Simulation summary

K2Nb3O5Cl7 (C2/c) | r²SCAN shifted to the HSE06 gap | lowest photon energy with direct absorption coefficient α_dir ≥ 1 μm⁻¹ 3.80 eV | calculated absorption edge offset above E_g 0.11 eV | lowest photon energy with direct absorption coefficient α_dir ≥ 10 μm⁻¹ 3.98 eV | coefficient of direct absorption for 589 nm light 0.00 per μm | η_max of an ideal 0.5 μm thick solar cell (direct transitions only) 0.3 %
BaPdF4 (I4/mcm) | r²SCAN shifted to the HSE06 gap | lowest photon energy with direct absorption coefficient α_dir ≥ 1 μm⁻¹ 4.16 eV | calculated absorption edge offset above E_g 0.37 eV | lowest photon energy with direct absorption coefficient α_dir ≥ 10 μm⁻¹ 7.23 eV | coefficient of direct absorption for 589 nm light 0.00 per μm | η_max of an ideal 0.5 μm thick solar cell (direct transitions only) 0.0 %
LiMnP2O7 (C2) | r²SCAN+U shifted to the HSE06 gap | lowest photon energy with direct absorption coefficient α_dir ≥ 1 μm⁻¹ 3.23 eV | calculated absorption edge offset above E_g 0.26 eV | coefficient of direct absorption for 589 nm light 0.00 per μm | η_max of an ideal 0.5 μm thick solar cell (direct transitions only) 2.5 %
Ba4LuSbO8 (Cmmm) | r²SCAN shifted to the HSE06 gap | lowest photon energy with direct absorption coefficient α_dir ≥ 1 μm⁻¹ 5.12 eV | calculated absorption edge offset above E_g 0.51 eV | lowest photon energy with direct absorption coefficient α_dir ≥ 10 μm⁻¹ 6.03 eV | coefficient of direct absorption for 589 nm light 0.00 per μm | η_max of an ideal 0.5 μm thick solar cell (direct transitions only) 0.0 %
RbAgAl2Cl8 (P-3) | r²SCAN+rVV10 shifted to the HSE06 gap | lowest photon energy with direct absorption coefficient α_dir ≥ 1 μm⁻¹ 6.83 eV | calculated absorption edge offset above E_g 1.49 eV | lowest photon energy with direct absorption coefficient α_dir ≥ 10 μm⁻¹ 7.11 eV | coefficient of direct absorption for 589 nm light 0.00 per μm | η_max of an ideal 0.5 μm thick solar cell (direct transitions only) 0.0 %
Sr2AlHO3 (I4mm) | r²SCAN shifted to the HSE06 gap | lowest photon energy with direct absorption coefficient α_dir ≥ 1 μm⁻¹ 5.94 eV | calculated absorption edge offset above E_g 0.70 eV | lowest photon energy with direct absorption coefficient α_dir ≥ 10 μm⁻¹ 6.28 eV | coefficient of direct absorption for 589 nm light 0.00 per μm | η_max of an ideal 0.5 μm thick solar cell (direct transitions only) 0.0 %
C18H11ClN2S (P-1) | r²SCAN+rVV10 shifted to the HSE06 gap | lowest photon energy with direct absorption coefficient α_dir ≥ 1 μm⁻¹ 3.63 eV | calculated absorption edge offset above E_g 0.05 eV | lowest photon energy with direct absorption coefficient α_dir ≥ 10 μm⁻¹ 4.00 eV | coefficient of direct absorption for 589 nm light 0.00 per μm | η_max of an ideal 0.5 μm thick solar cell (direct transitions only) 0.8 %
CsTlSn2F6 (Amm2) | r²SCAN+rVV10 shifted to the HSE06 gap | lowest photon energy with direct absorption coefficient α_dir ≥ 1 μm⁻¹ 4.18 eV | calculated absorption edge offset above E_g 0.56 eV | lowest photon energy with direct absorption coefficient α_dir ≥ 10 μm⁻¹ 4.45 eV | coefficient of direct absorption for 589 nm light 0.00 per μm | η_max of an ideal 0.5 μm thick solar cell (direct transitions only) 0.0 %
NASICON-type SrTi4(PO4)6 | r²SCAN shifted to the HSE06 gap | lowest photon energy with direct absorption coefficient α_dir ≥ 1 μm⁻¹ 4.69 eV | calculated absorption edge offset above E_g 0.01 eV | lowest photon energy with direct absorption coefficient α_dir ≥ 10 μm⁻¹ 4.73 eV | coefficient of direct absorption for 589 nm light 0.00 per μm | η_max of an ideal 0.5 μm thick solar cell (direct transitions only) 0.0 %
RbLi2F3 (I4/mmm) | r²SCAN shifted to the HSE06 gap | lowest photon energy with direct absorption coefficient α_dir ≥ 1 μm⁻¹ 9.68 eV | calculated absorption edge offset above E_g 0.19 eV | lowest photon energy with direct absorption coefficient α_dir ≥ 10 μm⁻¹ 10.30 eV | coefficient of direct absorption for 589 nm light 0.00 per μm | η_max of an ideal 0.5 μm thick solar cell (direct transitions only) 0.0 %
K2Hf2S5 (C2/c) | r²SCAN+rVV10 shifted to the HSE06 gap | lowest photon energy with direct absorption coefficient α_dir ≥ 1 μm⁻¹ 3.39 eV | calculated absorption edge offset above E_g 0.32 eV | lowest photon energy with direct absorption coefficient α_dir ≥ 10 μm⁻¹ 3.50 eV | coefficient of direct absorption for 589 nm light 0.00 per μm | η_max of an ideal 0.5 μm thick solar cell (direct transitions only) 1.6 %
Cs2Sb3O(PO4)3 (P-1) | r²SCAN shifted to the HSE06 gap | lowest photon energy with direct absorption coefficient α_dir ≥ 1 μm⁻¹ 5.19 eV | calculated absorption edge offset above E_g 0.06 eV | lowest photon energy with direct absorption coefficient α_dir ≥ 10 μm⁻¹ 5.39 eV | coefficient of direct absorption for 589 nm light 0.00 per μm | η_max of an ideal 0.5 μm thick solar cell (direct transitions only) 0.0 %
NaNi(SO4)F·2H2O (P21/m) | r²SCAN+U shifted to the HSE06 gap | lowest photon energy with direct absorption coefficient α_dir ≥ 1 μm⁻¹ 6.26 eV | calculated absorption edge offset above E_g 0.10 eV | lowest photon energy with direct absorption coefficient α_dir ≥ 10 μm⁻¹ 6.83 eV | coefficient of direct absorption for 589 nm light 0.00 per μm | η_max of an ideal 0.5 μm thick solar cell (direct transitions only) 0.0 %
K2HfCl2F4 (C2/m) | r²SCAN shifted to the HSE06 gap | lowest photon energy with direct absorption coefficient α_dir ≥ 1 μm⁻¹ 7.41 eV | calculated absorption edge offset above E_g 0.05 eV | lowest photon energy with direct absorption coefficient α_dir ≥ 10 μm⁻¹ 7.46 eV | coefficient of direct absorption for 589 nm light 0.00 per μm | η_max of an ideal 0.5 μm thick solar cell (direct transitions only) 0.0 %
NaV3O6(SO4)2 (R32) | r²SCAN shifted to the HSE06 gap | lowest photon energy with direct absorption coefficient α_dir ≥ 1 μm⁻¹ 3.93 eV | calculated absorption edge offset above E_g 0.46 eV | lowest photon energy with direct absorption coefficient α_dir ≥ 10 μm⁻¹ 4.36 eV | coefficient of direct absorption for 589 nm light 0.00 per μm | η_max of an ideal 0.5 μm thick solar cell (direct transitions only) 0.3 %
KTlCu2Cl4 (I222) | r²SCAN shifted to the HSE06 gap+SOC | lowest photon energy with direct absorption coefficient α_dir ≥ 1 μm⁻¹ 3.84 eV | calculated absorption edge offset above E_g 0.44 eV | lowest photon energy with direct absorption coefficient α_dir ≥ 10 μm⁻¹ 4.15 eV | coefficient of direct absorption for 589 nm light 0.00 per μm | η_max of an ideal 0.5 μm thick solar cell (direct transitions only) 0.5 %
C13H11CuN3O6 (P-1) | r²SCAN+rVV10 shifted to the HSE06 gap | lowest photon energy with direct absorption coefficient α_dir ≥ 1 μm⁻¹ 3.94 eV | calculated absorption edge offset above E_g 0.29 eV | lowest photon energy with direct absorption coefficient α_dir ≥ 10 μm⁻¹ 4.63 eV | coefficient of direct absorption for 589 nm light 0.00 per μm | η_max of an ideal 0.5 μm thick solar cell (direct transitions only) 0.2 %
Na2CoSe2 (Ibam) | r²SCAN shifted to the HSE06 gap | lowest photon energy with direct absorption coefficient α_dir ≥ 1 μm⁻¹ 3.24 eV | calculated absorption edge offset above E_g 0.24 eV | lowest photon energy with direct absorption coefficient α_dir ≥ 10 μm⁻¹ 3.29 eV | coefficient of direct absorption for 589 nm light 0.00 per μm | η_max of an ideal 0.5 μm thick solar cell (direct transitions only) 2.4 %
C2H7Cl2MnNO2 (C2/c) | r²SCAN+U+rVV10 shifted to the HSE06 gap | lowest photon energy with direct absorption coefficient α_dir ≥ 1 μm⁻¹ 5.72 eV | calculated absorption edge offset above E_g 0.41 eV | lowest photon energy with direct absorption coefficient α_dir ≥ 10 μm⁻¹ 6.96 eV | coefficient of direct absorption for 589 nm light 0.00 per μm | η_max of an ideal 0.5 μm thick solar cell (direct transitions only) 0.0 %
FrBi2Cl7 (Cmmm) | r²SCAN+rVV10 shifted to the HSE06 gap | lowest photon energy with direct absorption coefficient α_dir ≥ 1 μm⁻¹ 2.88 eV | calculated absorption edge offset above E_g 0.31 eV | lowest photon energy with direct absorption coefficient α_dir ≥ 10 μm⁻¹ 2.97 eV | coefficient of direct absorption for 589 nm light 0.00 per μm | η_max of an ideal 0.5 μm thick solar cell (direct transitions only) 5.3 %
PbCoPaO5 (C2/c) | r²SCAN+U shifted to the HSE06 gap | lowest photon energy with direct absorption coefficient α_dir ≥ 1 μm⁻¹ 2.87 eV | calculated absorption edge offset above E_g 0.12 eV | lowest photon energy with direct absorption coefficient α_dir ≥ 10 μm⁻¹ 3.45 eV | coefficient of direct absorption for 589 nm light 0.00 per μm | η_max of an ideal 0.5 μm thick solar cell (direct transitions only) 5.2 %
Na2C2O4N8·3H2O (C2) | r²SCAN shifted to the HSE06 gap | lowest photon energy with direct absorption coefficient α_dir ≥ 1 μm⁻¹ 2.95 eV | calculated absorption edge offset above E_g 0.04 eV | coefficient of direct absorption for 589 nm light 0.00 per μm | η_max of an ideal 0.5 μm thick solar cell (direct transitions only) 3.8 %
FrAgMgS2 (Cmme) | r²SCAN+rVV10 shifted to the HSE06 gap | lowest photon energy with direct absorption coefficient α_dir ≥ 1 μm⁻¹ 3.40 eV | calculated absorption edge offset above E_g 0.15 eV | lowest photon energy with direct absorption coefficient α_dir ≥ 10 μm⁻¹ 4.20 eV | coefficient of direct absorption for 589 nm light 0.00 per μm | η_max of an ideal 0.5 μm thick solar cell (direct transitions only) 1.8 %
Bi2GeO5 (Cmc21) | r²SCAN shifted to the HSE06 gap | lowest photon energy with direct absorption coefficient α_dir ≥ 1 μm⁻¹ 3.92 eV | calculated absorption edge offset above E_g 0.16 eV | lowest photon energy with direct absorption coefficient α_dir ≥ 10 μm⁻¹ 5.17 eV | coefficient of direct absorption for 589 nm light 0.00 per μm | η_max of an ideal 0.5 μm thick solar cell (direct transitions only) 0.1 %